Computed values

With BEEF-vdW, we obtain for Mn3Co4Ge (Fmmm) (remark: another spin order may be lower) a total spin moment per formula unit of 13.00 μB.

Calculations on BaMg2Ga2N4 (P4/m) with r2SCAN yield a total spin moment per formula unit of 0.00 μB.

Calculations on Ca2YNbO6 (P21) with r2SCANh yield a total spin moment per formula unit of 0.00 μB.

With r2SCAN, we obtain for ScTi₂ZnAl₆ intermetallic (Cmmm, No. 65) a total spin moment per formula unit of 0.00 μB.

With r2SCAN, we obtain for the cobalt aluminum silicide Co₂AlSi₂ (P3̄m1, No. 164) a total spin moment per formula unit of 0.00 μB.

With r2SCAN, we obtain for Ti2Fe4GaAl (P4/mmm) a total spin moment per formula unit of 2.33 μB.

Calculations on the copper oxide Cu₇O₈ (C2/m, No. 12) with r2SCAN+U+rVV10 yield a total spin moment per formula unit of 0.08 μB.

With r2SCAN+rVV10, we obtain for Bi₂SbSe₃ (P3̄m1, No. 164) a total spin moment per formula unit of 0.00 μB.